Calculated properties

Calculations on monoclinic In₃GaS₄ (space group Cm) with r2SCAN meta-GGA yield a magnetic moment of 0.00 μB per formula unit.